Computed values

Compound & Space group & Functional & Result \\
\hline
LuAlO$_3$ (lutetium aluminum oxide) & R$\bar{3}$c & r²SCAN & density-of-states mass of conduction electrons 0.44 m0; conduction band effective density of states N$_c$ at 300 K 7.4e+18 cm⁻³; spacing of the two lowest CBs 0.10 eV; m$_h$ 1.1 m0; DOS effective mass m*$_{DOS}$ (holes) 1.7 m0; 300 K effective density of valence-band states N$_V$ 5.4e+19 cm⁻³ \\
Al$_8$Ta$_6$O$_{27}$F & P1 & r²SCAN & density-of-states mass of conduction electrons 5.4 m0; conduction band effective density of states N$_c$ at 300 K 3.2e+20 cm⁻³; splitting between the lowest CB and the next like-spin CB 4.26 eV; ΔE from CBM to opposite-spin CBM 4.35 eV; m$_h$ 7.2 m0; DOS effective mass m*$_{DOS}$ (holes) 8.6 m0 \\
SnSeS & P6$_3$mc & r2SCAN+rVV10 & density-of-states mass of conduction electrons 0.81 m0; conduction band effective density of states N$_c$ at 300 K 1.8e+19 cm⁻³; spacing of the two lowest CBs 0.38 eV; m$_h$ 1.8 m0; DOS effective mass m*$_{DOS}$ (holes) 6.0 m0; 300 K effective density of valence-band states N$_V$ 3.7e+20 cm⁻³ \\
Rb$_3$NaTh$_3$S$_8$ (rubidium sodium thorium sulfide) & R$\bar{3}$m & r2SCAN+rVV10 & density-of-states mass of conduction electrons 3.5 m0; conduction band effective density of states N$_c$ at 300 K 1.7e+20 cm⁻³; spacing of the two lowest CBs 0.00 eV; m$_h$ 5.3 m0; DOS effective mass m*$_{DOS}$ (holes) 7.6 m0; 300 K effective density of valence-band states N$_V$ 5.3e+20 cm⁻³ \\
Rb3UPu3S8 & R-3m & r2SCAN+rVV10 & density-of-states mass of conduction electrons 7.3 m0; conduction band effective density of states N$_c$ at 300 K 5e+20 cm⁻³; splitting between the lowest CB and the next like-spin CB 0.00 eV; ΔE from CBM to opposite-spin CBM 1.05 eV; m$_h$ 3.4 m0; DOS effective mass m*$_{DOS}$ (holes) 2.9 m0 \\
Fr$_2$AgNiF$_6$ (francium silver nickel fluoride) & I4/mmm & r2SCAN+U & density-of-states mass of conduction electrons 3.8 m0; conduction band effective density of states N$_c$ at 300 K 1.8e+20 cm⁻³; splitting between the lowest CB and the next like-spin CB 4.90 eV; ΔE from CBM to opposite-spin CBM 3.33 eV; m$_h$ 1.6 m0; DOS effective mass m*$_{DOS}$ (holes) 1.9 m0 \\
Na$_2$SnGe$_2$O$_6$(OH)$_2$ & P$\bar{1}$ & r²SCAN & density-of-states mass of conduction electrons 0.42 m0; conduction band effective density of states N$_c$ at 300 K 6.8e+18 cm⁻³; spacing of the two lowest CBs 1.38 eV; m$_h$ 15 m0; DOS effective mass m*$_{DOS}$ (holes) 13 m0; 300 K effective density of valence-band states N$_V$ 1.2e+21 cm⁻³ \\
TlHoF$_6$ (thallium holmium fluoride) & R$\bar{3}$ & r²SCAN & density-of-states mass of conduction electrons 0.81 m0; conduction band effective density of states N$_c$ at 300 K 1.8e+19 cm⁻³; spacing of the two lowest CBs 4.80 eV; m$_h$ 1.7 m0; DOS effective mass m*$_{DOS}$ (holes) 11 m0; 300 K effective density of valence-band states N$_V$ 8.6e+20 cm⁻³ \\
Rb2Se3O7 & P-1 & r²SCAN & density-of-states mass of conduction electrons 8.6 m0; conduction band effective density of states N$_c$ at 300 K 6.3e+20 cm⁻³; spacing of the two lowest CBs 0.00 eV; m$_h$ 9.2 m0; DOS effective mass m*$_{DOS}$ (holes) 8.7 m0; 300 K effective density of valence-band states N$_V$ 6.5e+20 cm⁻³ \\
SrLaCuTe$_2$Se & Cmcm & r2SCAN+rVV10 & density-of-states mass of conduction electrons 0.67 m0; conduction band effective density of states N$_c$ at 300 K 1.4e+19 cm⁻³; spacing of the two lowest CBs 0.33 eV; m$_h$ 0.92 m0; DOS effective mass m*$_{DOS}$ (holes) 1.0 m0; 300 K effective density of valence-band states N$_V$ 2.5e+19 cm⁻³ \\
Ca$_3$UO$_6$ (calcium uranium oxide) & P2$_1$/c & r²SCAN & density-of-states mass of conduction electrons 36 m0; conduction band effective density of states N$_c$ at 300 K 5.4e+21 cm⁻³; spacing of the two lowest CBs 0.00 eV; m$_h$ 2.8 m0; DOS effective mass m*$_{DOS}$ (holes) 3.1 m0; 300 K effective density of valence-band states N$_V$ 1.4e+20 cm⁻³ \\
SrCaCuO2Cl2 & I4mm & r²SCAN & density-of-states mass of conduction electrons 2.6 m0; conduction band effective density of states N$_c$ at 300 K 1.1e+20 cm⁻³; splitting between the lowest CB and the next like-spin CB 3.67 eV; m$_h$ 0.58 m0; DOS effective mass m*$_{DOS}$ (holes) 2.5 m0; 300 K effective density of valence-band states N$_V$ 9.8e+19 cm⁻³ \\
YCuMgSe$_3$ (yttrium copper magnesium selenide) & Cmcm & r²SCAN & density-of-states mass of conduction electrons 1.4 m0; conduction band effective density of states N$_c$ at 300 K 4.4e+19 cm⁻³; spacing of the two lowest CBs 0.00 eV; m$_h$ 0.74 m0; DOS effective mass m*$_{DOS}$ (holes) 1.0 m0; 300 K effective density of valence-band states N$_V$ 2.7e+19 cm⁻³ \\
Ca$_3$BiP (calcium bismuth phosphide) & Pm$\bar{3}$m & r2SCAN+rVV10 & density-of-states mass of conduction electrons 0.079 m0; conduction band effective density of states N$_c$ at 300 K 5.6e+17 cm⁻³; spacing of the two lowest CBs 0.19 eV; m$_h$ 0.27 m0; DOS effective mass m*$_{DOS}$ (holes) 0.48 m0; 300 K effective density of valence-band states N$_V$ 8.5e+18 cm⁻³ \\
LaThN$_2$I & P2$_1$/m & r2SCAN+rVV10 & density-of-states mass of conduction electrons 1.8 m0; conduction band effective density of states N$_c$ at 300 K 5.8e+19 cm⁻³; spacing of the two lowest CBs 0.00 eV; m$_h$ 1.6 m0; DOS effective mass m*$_{DOS}$ (holes) 5.8 m0; 300 K effective density of valence-band states N$_V$ 3.5e+20 cm⁻³ \\
Sr$_2$MnSnCl$_8$ (strontium manganese tin chloride) & P2/m & r2SCAN+U+rVV10 & density-of-states mass of conduction electrons 2.3 m0; conduction band effective density of states N$_c$ at 300 K 8.7e+19 cm⁻³; splitting between the lowest CB and the next like-spin CB 0.21 eV; m$_h$ 1.5 m0; DOS effective mass m*$_{DOS}$ (holes) 1.8 m0; 300 K effective density of valence-band states N$_V$ 5.9e+19 cm⁻³ \\
CeBS$_3$ & Pna2$_1$ & r²SCAN & density-of-states mass of conduction electrons 24 m0; conduction band effective density of states N$_c$ at 300 K 2.9e+21 cm⁻³; splitting between the lowest CB and the next like-spin CB 0.00 eV; ΔE from CBM to opposite-spin CBM 0.62 eV; DOS effective mass m*$_{DOS}$ (holes) 30 m0; 300 K effective density of valence-band states N$_V$ 4.1e+21 cm⁻³ \\
LaPdSbO$_6$ & P312 & r²SCAN & density-of-states mass of conduction electrons 4.2 m0; conduction band effective density of states N$_c$ at 300 K 2.2e+20 cm⁻³; spacing of the two lowest CBs 0.32 eV; m$_h$ 4.4 m0; DOS effective mass m*$_{DOS}$ (holes) 13 m0; 300 K effective density of valence-band states N$_V$ 1.2e+21 cm⁻³ \\
GaTaO$_4$ (gallium tantalum oxide) & Cmmm & r²SCAN & density-of-states mass of conduction electrons 0.76 m0; conduction band effective density of states N$_c$ at 300 K 1.7e+19 cm⁻³; spacing of the two lowest CBs 2.21 eV; m$_h$ 1.8 m0; DOS effective mass m*$_{DOS}$ (holes) 1.8 m0; 300 K effective density of valence-band states N$_V$ 6e+19 cm⁻³ \\
BiClF$_8$ & P$\bar{1}$ & r2SCAN+rVV10 & density-of-states mass of conduction electrons 2.5 m0; conduction band effective density of states N$_c$ at 300 K 1e+20 cm⁻³; spacing of the two lowest CBs 0.01 eV; m$_h$ 22 m0; DOS effective mass m*$_{DOS}$ (holes) 18 m0; 300 K effective density of valence-band states N$_V$ 2e+21 cm⁻³ \\
Sr2BiAlO6 & Fm-3m & r²SCAN & density-of-states mass of conduction electrons 0.22 m0; conduction band effective density of states N$_c$ at 300 K 2.7e+18 cm⁻³; spacing of the two lowest CBs 4.93 eV; m$_h$ 1.8 m0; DOS effective mass m*$_{DOS}$ (holes) 5.1 m0; 300 K effective density of valence-band states N$_V$ 2.9e+20 cm⁻³ \\
CuAu$_2$PS$_4$ & P1 & r²SCAN & density-of-states mass of conduction electrons 0.45 m0; conduction band effective density of states N$_c$ at 300 K 7.5e+18 cm⁻³; spacing of the two lowest CBs 0.36 eV; m$_h$ 0.52 m0; DOS effective mass m*$_{DOS}$ (holes) 0.64 m0; 300 K effective density of valence-band states N$_V$ 1.3e+19 cm⁻³ \\
SrCCl & C2/m & r²SCAN & density-of-states mass of conduction electrons 1.7 m0; conduction band effective density of states N$_c$ at 300 K 5.5e+19 cm⁻³; spacing of the two lowest CBs 1.16 eV; m$_h$ 3.9 m0; DOS effective mass m*$_{DOS}$ (holes) 6.0 m0; 300 K effective density of valence-band states N$_V$ 3.7e+20 cm⁻³ \\
FrK$_5$Br$_6$ (francium potassium bromide) & C2/m & r2SCAN+rVV10 & density-of-states mass of conduction electrons 0.38 m0; conduction band effective density of states N$_c$ at 300 K 5.8e+18 cm⁻³; spacing of the two lowest CBs 1.76 eV; m$_h$ 4.8 m0; DOS effective mass m*$_{DOS}$ (holes) 5.3 m0; 300 K effective density of valence-band states N$_V$ 3e+20 cm⁻³ \\